Computed values

tetragonal GaK2H5 (No. 123) / PET-MAD-S 1.6+D3(BJ) (machine-learned potential) / lowest q = 0 optical phonon frequency ν_opt (minus sign if imaginary) 96.10 1/cm
monoclinic Ta2SrS5O (No. 8), uniaxially strained by -1% along [001] / DFT-r2SCAN / lowest q = 0 optical phonon frequency ν_opt (minus sign if imaginary) -46.33 1/cm / mean electronic dielectric constant ε∞ 7.201 / orientationally averaged refractive index in the long-wavelength limit 2.683
tetragonal TaScP2 (No. 123) / DFT-PBEsol / lowest q = 0 optical phonon frequency ν_opt (minus sign if imaginary) 102.1 1/cm
hexagonal Mg3N2 (magnesium nitride) (No. 194), (0001) biaxial strain, ε = -2.25% / DFT-r2SCAN / lowest q = 0 optical phonon frequency ν_opt (minus sign if imaginary) 140.7 1/cm
trigonal Al5InAs3P3 (No. 156), (0001) biaxial strain, ε = -1% / DFT-HSE06 / lowest q = 0 optical phonon frequency ν_opt (minus sign if imaginary) 40.51 1/cm
tetragonal Zn3Zr2Hf (No. 123) / PET-OMat-S (machine-learned potential) / lowest q = 0 optical phonon frequency ν_opt (minus sign if imaginary) 82.74 1/cm
trigonal Al2Hg2MgBa (No. 164), in the BaMgAu2Al2 lattice / DFT-PBEsol / lowest q = 0 optical phonon frequency ν_opt (minus sign if imaginary) 52.11 1/cm
cubic AgLuKFrCl6 (No. 216) / PET-MAD-S 1.6 (machine-learned potential) / lowest q = 0 optical phonon frequency ν_opt (minus sign if imaginary) -38.08 1/cm
SnGeSi6 (Pmm2) / SevenNet-0 (machine-learned potential) / lowest q = 0 optical phonon frequency ν_opt (minus sign if imaginary) 78.89 1/cm
wurtzite zinc oxide (No. 186), (10-10) biaxial strain, ε = -1% / DFT (LDA) / lowest q = 0 optical phonon frequency ν_opt (minus sign if imaginary) 84.47 1/cm
monoclinic B2BrI5 (No. 6), pressurized to 2 GPa / rVV10 / lowest q = 0 optical phonon frequency ν_opt (minus sign if imaginary) 39.02 1/cm
Au3AsTe4 (I-42m), +1.5% biaxial strain in the (001) plane / DFT-PBEsol / lowest q = 0 optical phonon frequency ν_opt (minus sign if imaginary) 26.59 1/cm
orthorhombic GaLi2 (No. 63) / SevenNet-0 (machine-learned potential) / lowest q = 0 optical phonon frequency ν_opt (minus sign if imaginary) 16.17 1/cm
manganese aluminum boride MAB phase (No. 65), uniaxially strained by -1% along [100] / DFT-r2SCAN / lowest q = 0 optical phonon frequency ν_opt (minus sign if imaginary) 213.6 1/cm
trigonal SiC (silicon carbide) (No. 156) / DFT (LDA) / lowest q = 0 optical phonon frequency ν_opt (minus sign if imaginary) 165.2 1/cm
IrCu2 (C2/m) / SevenNet-0 (machine-learned potential) / lowest q = 0 optical phonon frequency ν_opt (minus sign if imaginary) 85.52 1/cm
tetragonal Ti4GeSi (No. 97) / DFT-PBEsol / lowest q = 0 optical phonon frequency ν_opt (minus sign if imaginary) 138.6 1/cm / ρph(300 K) in the ab plane 36.12 micro-ohm cm / ρph(300 K) along c 18.69 micro-ohm cm / λe-ph 0.242 / conduction-electron mean free path at 300 K 7.357 nm
Na2AlGaTe4 (I-42m) / vdW-DF-C09 / lowest q = 0 optical phonon frequency ν_opt (minus sign if imaginary) 69.17 1/cm
Fe2Cr3O12 (P21/c) / DFT-PBEsol (remark: not the ground state) / lowest q = 0 optical phonon frequency ν_opt (minus sign if imaginary) 35.30 1/cm
tetragonal In2ZnTi (No. 123) / DFT-HSE06 (remark: doubtful: differences from other cells or methods may come from unequal k-meshes, smearings or other settings) / lowest q = 0 optical phonon frequency ν_opt (minus sign if imaginary) 100.2 1/cm
1T-PdS2 (P-3m1) / vdW-DF2 / lowest q = 0 optical phonon frequency ν_opt (minus sign if imaginary) 221.0 1/cm
orthorhombic MgCaSrPAs (No. 36), pressurized to 1 GPa / MACE-MPA-0 (machine-learned potential) / lowest q = 0 optical phonon frequency ν_opt (minus sign if imaginary) 76.03 1/cm
orthorhombic AlGa5N6 (No. 65), (001) biaxial strain, ε∥ = +2%, ε⊥ = 0 / DFT-PBEsol / lowest q = 0 optical phonon frequency ν_opt (minus sign if imaginary) 131.3 1/cm
monoclinic InNbO4 (indium niobate) (No. 13), +4.5% [100]/[010] shear strain / DFT-HSE06 / lowest q = 0 optical phonon frequency ν_opt (minus sign if imaginary) 114.5 1/cm